Calculated properties

According to PBE0, CaTe in Pm-3m has a total (electronic + ionic) dielectric constant of 40.5.